| compound | symmetry | theory | result |
|---|---|---|---|
| CaLaZn4 | Imm2, orthorhombic | HISS | conventional cell volume (Z = 2) 269.2 Å³; volume per atom 22.44 Å³ |
| sodium yttrium sulfide | R-3m, rhombohedral | r2SCAN | conventional cell volume (hexagonal axes, Z = 3) 271.8 Å³ |